First-principles data

Task: estimate the HSE12s result for Ba2CaNbSe6 (C2/m, no. 12).
Answer: theoretical band gap E_g 0.00 eV